DFT results

crystal; symmetry; method; result
C11H16O2; P21; r2SCAN+rVV10; "electron effective mass for density of states calculations 12 m₀; N_c at room temperature 1.1e+21 cm^-3; gap to the next-higher conduction band 0.00 eV; effective mass (holes) 18 m₀; valence band DOS mass 10 m₀; effective density of states at the valence band edge at room temperature 8.3e+20 cm^-3"
VMo2S4; C2/c; DFT (r2SCAN); "electron effective mass for density of states calculations 4.4 m₀; N_c at room temperature 2.3e+20 cm^-3; ΔE to next CB (same spin) 0.00 eV; effective mass (holes) 1.6 m₀; valence band DOS mass 2.0 m₀; effective density of states at the valence band edge at room temperature 6.9e+19 cm^-3"
F5 Li2 Pd1; Cmcm; DFT (r2SCAN); "electron effective mass for density of states calculations 3.9 m₀; N_c at room temperature 2e+20 cm^-3; ΔE to next CB (same spin) 0.07 eV; effective mass (holes) 0.97 m₀; valence band DOS mass 5.9 m₀; effective density of states at the valence band edge at room temperature 3.6e+20 cm^-3"
Cs3 O6 Pu1 Sr2; C2/m; DFT (r2SCAN); "electron effective mass for density of states calculations 24 m₀; N_c at room temperature 2.9e+21 cm^-3; ΔE to next CB (same spin) 0.37 eV; effective mass (holes) 15 m₀; valence band DOS mass 14 m₀; effective density of states at the valence band edge at room temperature 1.3e+21 cm^-3"
K2 O4 Tl1 V1; Pmmn; DFT (r2SCAN); "electron effective mass for density of states calculations 2.7 m₀; N_c at room temperature 1.1e+20 cm^-3; gap to the next-higher conduction band 0.00 eV; effective mass (holes) 3.7 m₀; valence band DOS mass 5.8 m₀; effective density of states at the valence band edge at room temperature 3.5e+20 cm^-3"
Cs1 Hg2 Se4 Tl1; I222; r2SCAN+rVV10; "electron effective mass for density of states calculations 0.35 m₀; N_c at room temperature 5.2e+18 cm^-3; gap to the next-higher conduction band 1.61 eV; effective mass (holes) 2.0 m₀; valence band DOS mass 3.8 m₀; effective density of states at the valence band edge at room temperature 1.8e+20 cm^-3"
Au1 O6 Pu1 Rb2; I4/mmm; DFT (r2SCAN); "electron effective mass for density of states calculations 9.2 m₀; N_c at room temperature 7e+20 cm^-3; ΔE to next CB (same spin) 0.00 eV; effective mass (holes) 1.2 m₀; valence band DOS mass 3.4 m₀; effective density of states at the valence band edge at room temperature 1.6e+20 cm^-3"
Al2 Mn1 Te4; Fd-3m; r2SCAN+rVV10; "electron effective mass for density of states calculations 0.42 m₀; N_c at room temperature 6.8e+18 cm^-3; ΔE to next CB (same spin) 0.02 eV; effective mass (holes) 0.42 m₀; valence band DOS mass 0.58 m₀; effective density of states at the valence band edge at room temperature 1.1e+19 cm^-3"